Simulation summary

Calculations on a (010) slab of scrutinyite (lead(IV) oxide) (thickness t = 8.9 Å) with LDA yield a surface ionization energy of 7.33 eV.

With r²SCAN, we obtain for a (102) slab of monoclinic B1 Ba1 S3 [P21/c, no. 14] a surface ionization energy of 5.24 eV.

With r²SCAN, we obtain for a (111) slab of thortveitite-type scandium pyrogermanate (O termination above O and Sc, from the bulk band edges) a surface ionization energy of 7.41 eV.

With r²SCAN, we obtain for a (102) slab of tetragonal Al2 As4 Be1 Si1 [I-42m, no. 121] a surface ionization energy of 5.48 eV.

With HSE06, we obtain for a (11-20) slab of trigonal Ge1 O6 Sr1 W1 [P312, no. 149] (a half layer of O termination above a half layer of O and O, from the bulk band edges) a surface ionization energy of 9.07 eV.

With r²SCAN+U, we obtain for the (100) surface of TbFeO3 [Pnma] (ending in 2 O over Tb, from the bulk band edges) (remark: 4f levels left out) a surface ionization energy of 6.23 eV.

Calculations on a (051) slab of orthorhombic Cu2 O3 Si1 [Imm2, no. 44] (CuO termination above a half layer of O and Si, from the bulk band edges) with HSE06 yield a surface ionization energy of 6.38 eV.

Calculations on the (10-10) surface of hexagonal K2SiF6 [P63mc] (ending in half a plane of K over F, from the bulk band edges) with r²SCAN yield a surface ionization energy of 7.69 eV.

Calculations on a (01-2) slab of triclinic C18H10CuN4O4 [P-1, no. 2] (H (out of OH2) termination above H, C, OH (out of OH2) and NH, from the bulk band edges) with HSE06 yield a surface ionization energy of 7.12 eV.

With HSE06, we obtain for the (110) surface of AgScSnS4 [Imma] (ending in half a plane of Ag over 2 S, from the bulk band edges) a surface ionization energy of 6.23 eV.

Calculations on the (001) surface of alpha-Cu3V2O8 [P-1] with r²SCAN+U yield a surface ionization energy of 7.24 eV.

Calculations on a (010) slab of orthorhombic La1 N5 Si3 [P212121, no. 19] (N termination above Si, from the bulk band edges) with r²SCAN yield a surface ionization energy of 5.38 eV.

With r²SCAN, we obtain for a (111) slab of half-Heusler YNiSb (Y termination above Ni, from the bulk band edges) a surface ionization energy of 3.07 eV.

Calculations on a (10-1) slab of monoclinic La1 Nb3 O9 [P21/m, no. 11] (2 O termination above La and O, from the bulk band edges) with r²SCAN yield a surface ionization energy of 6.00 eV.

Calculations on the (010) surface of Cs2NaAlBi2 [Ibam] with r²SCAN yield a surface ionization energy of 1.98 eV.

With r²SCAN, we obtain for a (10-10) slab of hexagonal H7 Li1 Mg2 Ru1 [P63/mmc, no. 194] (Mg2H3 termination above 4 H, from the bulk band edges) a surface ionization energy of 5.33 eV.

With HSE06, we obtain for a (010) slab of orthorhombic dicalcium manganate [Pbam, no. 55] (thickness t = 9.2 Å) a surface ionization energy of 5.51 eV.

With HSE06, we obtain for a (10-110) slab of CdCl2-type nickel(II) iodide [R-3m, no. 166] (I termination above Ni, from the bulk band edges) a surface ionization energy of 6.34 eV.